Simulation summary

- Ta3Pt4 in I4/mmm: r2SCAN real permittivity ε′ at 633 nm 11, imaginary part of the dielectric function at 633 nm 17